Simulation summary

| Formula | Method | Remark | Valence band offset (film relative to the substrate) [eV] | Conduction band offset (film relative to the substrate) [eV] |
|---|---|---|---|---|
| R-3m NaTlO2(10-14)/P42/mnm SnO2(110) heterointerface | r2SCAN+rVV10 with HSE06 band edges | - | 0.837 | -0.189 |
| P-4m2 AlGaAs2(100) [zincblende (110)]/Pnma Sr3SiO(100) heterointerface | r2SCAN+rVV10 with HSE06 band edges | - | -1.32 | -0.25 |
| F-43m AlAs(111)A/F-43m GaP(111)B heterointerface, fit 3 | r2SCAN+rVV10 | not checked against measurements | 0.05 | -0.05 |